Calculated properties

1T-SnSeS, Se self-interstitial (Se_i) | r²SCAN+rVV10 with HSE06 band edges (remark: further charges may be stable) | zero-phonon line for electron capture in charge state +3 1.06 eV | relaxation energy for electron capture in charge state +3 0.22 eV | mean phonon energy Eph for capture of an electron by the +3 charge state 19 meV | lower bound on the Huang–Rhys factor S for electron capture in charge state +3 11.3 | classical electron capture barrier ΔEb (initial charge +3) 0.80 eV | emission peak energy for radiative electron capture in charge state +3 0.84 eV
La3Pt2N3P2 [I4/mmm] | r2SCAN | calculated band gap Eg 0.0 eV
BaPbWO6 [P312], pressurized to 2 GPa | r2SCAN | lowest ω_opt(Γ) (< 0 if imaginary) 25.66 cm⁻¹ | average high-frequency dielectric constant 4.557 | direction-averaged n(0) 2.135
MgGa2Ge [P4/mmm] | PBEsol | C33 72.37 GPa | C44 12.44 GPa | directionally averaged bare plasma frequency 10.28 eV | free-carrier plasma energy in the ab plane 9.962 eV | Drude plasma frequency for light polarized along c 10.89 eV | bulk resistivity × MFP, directional mean 6.451 10⁻¹⁶ Ω m²
tetragonal Hf5Te4 (110) with a tetragonal TaAs (001) overlayer | r²SCAN+rVV10 | shortest interfacial contact distance 2.66 angstrom
Cu2ZnSnSe3Te [Cm], Au substituting for Zn, 1 in 4 | r2SCAN | lattice constant a 8.238 angstrom | b lattice parameter 8.186 angstrom | unit-cell parameter c 7.119 angstrom | doped-site bond distance d_avg, averaged over the 4 nearest neighbours 2.614 angstrom | atomic volume change ΔΩ/Ω0 0.560 %
Li4YMg12Al12 [I-43m] | r²SCAN, for the best-conducting or the mean polarisation (remark: above a zero of ε1 at 0.71 eV that is too damped to count) | lowest plasmon energy for the electric field along the most conductive direction or averaged over directions 12.99 eV
OsIrAl3(001) surface [I4mm], sites: 2 | RPA, on RPBE's structures | ΔE_ads of CO at the RPA level -1.66 eV
B3N3Cl6 [R3] | r²SCAN+rVV10 | energy separation between the two highest valence bands 0.00 eV
Rh8Al [I4/mmm], neutral B interstitial, 27-atom cell, Rh-rich | PBEsol | defect formation energy 0.0 eV
Sc2Pd8Te [P4/mmm] | r2SCAN | ρλ product along the least favorable axis 28.2 ×10⁻¹⁶ Ω m²
Cs2GeSe3 [C2/m] | r²SCAN+rVV10 | average volume per atom 37 Å³/atom
ZrV2O6 [C2/c] | r²SCAN+U (remark: the magnetic order is undecided) | net spin moment 0.2 μB per atom
SrPd2Al3 [P6/mmm] | PBEsol | bulk elastic modulus 96 GPa
ordered Ba0.5Sr0.5B6 [Fm-3m] | r2SCAN | reflectance at 450 nm 31 % | reflectance at 550 nm 32 % | reflectance at 633 nm 31 % | reflectance at 650 nm 30 %
Cs2PdH6 [Fm-3m] | LDA | effective mass of electrons 1.02 mₑ